Simulation summary

monolayer MoSi2N4 on V(110)
functional: r2SCAN+rVV10 with HSE06 band edges
remark: this method failed a lab check: a barrier's change between two contacts, against spectra
Schottky barrier to the conduction band: 0.0236 eV
Schottky barrier to the valence band: 2.35 eV

Ag5PTe6 (C2/m)
functional: r2SCAN+rVV10
real part of the dielectric function at 633 nm: -2.1
imaginary part of the dielectric function at 633 nm: 20

YSc5In2 (Pbam)
functional: r2SCAN meta-GGA
net magnetic moment μ: 0.47 μB per atom

gallium telluride (C2/m)
functional: r2SCAN+rVV10
C11: 52.5 GPa
C12: 10.4 GPa
C13: 18.4 GPa
C22: 68.6 GPa
C23: 6.5 GPa
C33: 15.9 GPa

In2TlRbSe4 (I422), temperature: 600, bands: hse06, carriers: electrons, doping: 19
functional: strained cells' levels (r2SCAN, without spin-orbit coupling)
deformation potential constant E_1 for electrons: 1.7 eV

GaNiNb (F-43m)
functional: HSE06 hybrid DFT
theoretical minimum direct band gap: 0.21 eV
theoretical band gap in the presence of spin-orbit coupling: 0.16 eV

Al2Pt3NiY2 (P3m1)
functional: r2SCAN meta-GGA
principal EFG component V_zz at the Ni site: -1.89 ×10²¹ V/m²
asymmetry parameter of the electric field gradient at Ni: 0.00
magnitude of the Ni quadrupole coupling constant: 7.41 MHz
frequency of the uppermost Ni NQR line: 3.70 MHz

In2LaRbI6 (R3)
functional: DFT (PBEsol)
remark: doubtful
average electron effective mass: 5.53 m_0

In2Ag6Au3, (001) thin film, ~10 Å thick, indexed on the ordered crystal's axes, outermost Ag replaced by Cu
functional: DFT (PBEsol)
mean nearest-neighbour distance: 2.651 angstrom
z_max − z_min of the atomic positions: 8.233 angstrom
shortest interatomic distance between a substituted site and the remainder of the film: 2.570 angstrom

SnGa4In (P6/mmm)
functional: r2SCAN meta-GGA
Drude plasma energy ħΩ_p: 7.86 eV
Fermi velocity v_F (rms): 11.5 ×10⁵ m/s
interconnect figure of merit ρλ: 9.68 ×10⁻¹⁶ Ω m²
lowest plasma frequency ω_p: 7.01 eV
ω_p,max: 8.24 eV
resistivity–mean free path product along the best axis: 8.68 ×10⁻¹⁶ Ω m²

PbSb2O6-type calcium metaantimonate, Va(O)
functional: r2SCAN with HSE06 band edges
PL FWHM (300 K, electron capture, initial charge +2): 0.69 eV

ordered K0.5Na0.5PbF3 (P21/c)
functional: r2SCAN meta-GGA
atomic volume: 17.4 Å^3/atom

VTe4At (P-1)
functional: r2SCAN+rVV10
net magnetic moment μ: 0.00 μB per atom

AmRbCl6 (C2/m)
functional: r2SCAN+rVV10
hull distance: 94 meV atom⁻¹
E_coh: 3.18 eV per atom
density: 3.77 g cm⁻³
formation energy per atom including spin-orbit coupling: -1.825 eV per atom

La4Pd5Cu2 (P2/m)
functional: r2SCAN meta-GGA
real part of the dielectric function at 633 nm: 2.3
imaginary part of the dielectric function at 633 nm: 14

Cu3TiS4 (I-42m)
functional: r2SCAN meta-GGA
unit-cell edge length a: 5.271 angstrom
c-axis lattice parameter: 10.59 angstrom